Calculated properties

With DFT-r2SCAN, we obtain for EuRuOsP2 (I-4m2) a magnitude of C_Q(Ru) of 63.8 MHz, a highest Ru NQR frequency of 19.1 MHz and an EFG tensor eigenvalue V_zz for P of 0.74 ×10²¹ V/m².
With DFT-r2SCAN, we obtain for Np2Co2In (No. 127) a magnitude of C_Q(In) of 152 MHz and a highest In NQR frequency of 25.4 MHz.
With DFT-r2SCAN, we obtain for Y6As2P3S (C2/m) a magnitude of C_Q(S) of 1.32 MHz and a highest S NQR frequency of 0.700 MHz.
Calculations on Ba3ScSb2O9 (No. 164) with DFT-r2SCAN yield a magnitude of C_Q(Sb) of 53.3 MHz and a highest Sb NQR frequency of 16.0 MHz.
Calculations on Sc2NbRh5B2 (P4/mbm) with DFT-r2SCAN yield a magnitude of C_Q(Nb) of 0.571 MHz, a highest Nb NQR frequency of 0.095 MHz, an EFG tensor eigenvalue V_zz for B of -0.39 ×10²¹ V/m², an EFG asymmetry parameter η at the B site of 0.04, a magnitude of C_Q(B) of 0.386 MHz and a highest B NQR frequency of 0.193 MHz.
Calculations on BiSb3Te6 (No. 166) with r²SCAN+rVV10 yield a magnitude of C_Q(Sb) of 8.51 MHz and a highest Sb NQR frequency of 2.40 MHz.
Calculations on ScZrGa2 (Amm2) with DFT-r2SCAN yield a magnitude of C_Q(Zr) of 7.04 MHz and a highest Zr NQR frequency of 2.08 MHz.
Calculations on La2Ir2In (No. 71) with DFT-r2SCAN yield a magnitude of C_Q(In) of 327 MHz and a highest In NQR frequency of 53.7 MHz.
Calculations on LaRhIn (No. 189) with DFT-r2SCAN yield a magnitude of C_Q(In) of 71.0 MHz and a highest In NQR frequency of 11.8 MHz.
With r²SCAN+rVV10, we obtain for Rb3AlBi2 (No. 72) a magnitude of C_Q(Bi) of 435 MHz and a highest Bi NQR frequency of 72.2 MHz.
With DFT-r2SCAN, we obtain for CrRh6Zn (No. 123) a magnitude of C_Q(Zn) of 2.14 MHz and a highest Zn NQR frequency of 0.642 MHz.
With DFT-r2SCAN, we obtain for NaMgPdCl6 (No. 15) a magnitude of C_Q(Mg) of 2.41 MHz and a highest Mg NQR frequency of 0.685 MHz.